Calculated properties

barium imide (BaNH) (Pnma, No. 62)
functional: r²SCAN+rVV10
volume of the conventional unit cell (Z = 4): 204.2 Å³

In-Sn compound In8Sn (I4/mmm, No. 139)
functional: DFT-PBEsol
unit cell volume (18 atoms): 457.3 Å³
volume per atom: 25.40 Å³